First-principles data

Compound & Space group & Method & Image contrast of the mask's dense lines [%] & Reticle-induced offset in best focus between two pitches [nm] \\
\hline
La$_{2}$Ag$_{5}$Al$_{5}$ & Pmmm & Meep, on r²SCAN & 93.3 & 14.4 \\
Pr3AsSe2 & P-3m1 & Meep, on r²SCAN & 97.0 & 5.8 \\
ScWMoB6 & R3m & Meep, on r²SCAN & 97.4 & 5.7 \\
Hf$_{4}$Al$_{3}$ & P6/mmm & Meep, on r²SCAN & 93.8 & 7.2 \\